When cubic ReO3 ((001) biaxial strain, ε = -2.4%) is calculated with PBEsol, the out-of-plane (c-axis) ρλ product is 12.86 10⁻¹⁶ Ω m², the E_strain is 36.52 meV atom⁻¹ and the average of the two in-plane principal stresses (tension taken as positive) is -19.83 GPa.
We ran r2SCAN on Ag2 Ta1 Ti1 in #187 (constrained to the TiTaCu2 lattice) and found that its out-of-plane (c-axis) ρλ product is 11.59 10⁻¹⁶ Ω m².
When α-Ti in P63/mmc (-3.6% biaxial strain in the (0001) plane, other dimensions held) is calculated with PBEsol, the out-of-plane (c-axis) ρλ product is 8.670 10⁻¹⁶ Ω m², the E_strain is 39.80 meV atom⁻¹ and the average of the two in-plane principal stresses (tension taken as positive) is -11.29 GPa.
When Si2 Y1 in #166 (constrained to the CaSi2 lattice) is calculated with PBEsol, the out-of-plane (c-axis) ρλ product is 26.49 10⁻¹⁶ Ω m².
We ran r2SCAN on TiNb2CN2 in I4/mmm and found that its out-of-plane (c-axis) ρλ product is 52.55 10⁻¹⁶ Ω m².
We ran PBE on B2 PdCu in #221 ((001) biaxial strain, ε = +1.2%) and found that its out-of-plane (c-axis) ρλ product is 10.07 10⁻¹⁶ Ω m², its E_strain is 1.027 meV atom⁻¹ and its average of the two in-plane principal stresses (tension taken as positive) is 1.000 GPa.
When CaCu5-type LaCu5 in #191 is calculated with PBEsol, the out-of-plane (c-axis) ρλ product is 6.679 10⁻¹⁶ Ω m².
When Be in P63/mmc (at 5 GPa) is calculated with PBE+D3, the out-of-plane (c-axis) ρλ product is 24.81 10⁻¹⁶ Ω m².
When Mo2 N1 in #136 is calculated with r2SCAN, the out-of-plane (c-axis) ρλ product is 8.538 10⁻¹⁶ Ω m².
When beta-MoB2 in #166 ((0001) biaxial strain, ε = +0.5%) is calculated with r2SCAN, the out-of-plane (c-axis) ρλ product is 6.890 10⁻¹⁶ Ω m², the E_strain is 0.933 meV atom⁻¹ and the average of the two in-plane principal stresses (tension taken as positive) is 3.111 GPa.
When B11 TiAg ((001) biaxial strain, ε = -1.5%) is calculated with r2SCAN, the out-of-plane (c-axis) ρλ product is 17.23 10⁻¹⁶ Ω m² and the average of the two in-plane principal stresses (tension taken as positive) is -2.425 GPa.
We ran r2SCAN on alpha-Hf and found that its out-of-plane (c-axis) ρλ product is 12.44 10⁻¹⁶ Ω m².
When ReC2 in P63/mmc is calculated with r2SCAN, the out-of-plane (c-axis) ρλ product is 5.925 10⁻¹⁶ Ω m².
When L12 Ag3In ((001) plane strained biaxially by -1.5%, remaining dimensions unchanged) is calculated with PBEsol, the out-of-plane (c-axis) ρλ product is 9.165 10⁻¹⁶ Ω m² and the average of the two in-plane principal stresses (tension taken as positive) is -3.313 GPa.
We ran r2SCAN on niccolite (NiAs) and found that its out-of-plane (c-axis) ρλ product is 7.925 10⁻¹⁶ Ω m².
When C3 Ta2 Ti1 in #164 is calculated with PBEsol, the out-of-plane (c-axis) ρλ product is 8.584 10⁻¹⁶ Ω m².
We ran r2SCAN on Li1 Mg2 P2 in #139 and found that its out-of-plane (c-axis) ρλ product is 17.50 10⁻¹⁶ Ω m².
We ran PBEsol on La1 Li1 Si1 in #194 and found that its out-of-plane (c-axis) ρλ product is 72.12 10⁻¹⁶ Ω m², its νH is 0.207, its polycrystalline longitudinal sound velocity is 5.179 km s⁻¹, its transverse wave speed cT in a polycrystalline solid is 3.148 km s⁻¹ and its θD^el is 367.4 K.
When Cu2 Mo1 Ti1 in #187 is calculated with PBEsol, the out-of-plane (c-axis) ρλ product is 10.17 10⁻¹⁶ Ω m².
We ran PBEsol on P1 Ta1 in #187 and found that its out-of-plane (c-axis) ρλ product is 38.27 10⁻¹⁶ Ω m².
We ran PBEsol on Hf1 N3 Nb1 Ti1 in #107 and found that its out-of-plane (c-axis) ρλ product is 22.09 10⁻¹⁶ Ω m².
We ran PBEsol on Mo1 N1 Ti1 in #109 (constrained to the WMoN lattice) and found that its out-of-plane (c-axis) ρλ product is 16.80 10⁻¹⁶ Ω m².
We ran r2SCAN on N1 Nb1 Ru1 in #129 and found that its out-of-plane (c-axis) ρλ product is 43.65 10⁻¹⁶ Ω m².
When AlB2-type HfB2 in P6/mmm (-0.8% uniaxial strain along [0001]) is calculated with r2SCAN, the out-of-plane (c-axis) ρλ product is 24.12 10⁻¹⁶ Ω m², the E_strain is 0.893 meV atom⁻¹ and the applied uniaxial stress (σ > 0 for tension) is -3.441 GPa.
We ran PBEsol on C15 ZrZn2 (under uniaxial strain of -1% in the [001] direction) and found that its out-of-plane (c-axis) ρλ product is 9.943 10⁻¹⁶ Ω m², its E_strain is 0.742 meV atom⁻¹ and its applied uniaxial stress (σ > 0 for tension) is -1.549 GPa.
We ran LDA on C2 Nb1 Zr1 in #123 (1:1 superlattice) and found that its out-of-plane (c-axis) ρλ product is 9.334 10⁻¹⁶ Ω m².
We ran r2SCAN on anti-CdI2-type Ta2C ((0001) biaxial strain, ε = -2.4%) and found that its out-of-plane (c-axis) ρλ product is 20.31 10⁻¹⁶ Ω m², its E_strain is 30.87 meV atom⁻¹ and its average of the two in-plane principal stresses (tension taken as positive) is -15.45 GPa.
When F1 Li2 in #164 (constrained to the Ag2F lattice) is calculated with r2SCAN, the out-of-plane (c-axis) ρλ product is 387.4 10⁻¹⁶ Ω m².
When epsilon-HfH2 in #139 ((001) biaxial strain, ε = +1.6%) is calculated with PBEsol, the out-of-plane (c-axis) ρλ product is 18.63 10⁻¹⁶ Ω m², the E_strain is 2.618 meV atom⁻¹ and the average of the two in-plane principal stresses (tension taken as positive) is 3.138 GPa.
When Cd1 Ge1 Lu1 in #194 (constrained to the LuAuGe lattice) is calculated with PBEsol, the out-of-plane (c-axis) ρλ product is 10.61 10⁻¹⁶ Ω m².
We ran PBEsol on Ag1 Au1 Pd2 Sn2 in #164 (constrained to the AuPd2InSn2 lattice) and found that its out-of-plane (c-axis) ρλ product is 13.63 10⁻¹⁶ Ω m².
When Cu1 Pt1 in #141 is calculated with PBEsol, the out-of-plane (c-axis) ρλ product is 10.48 10⁻¹⁶ Ω m².